Calculated properties

Calculations on rhombohedral LiCaRuGa3 (R3m) with PET-OMAD-S (machine-learned potential) yield a volume of the unit cell (hexagonal axes) of 309.2 Å³ and a number of atoms in the cell of 18.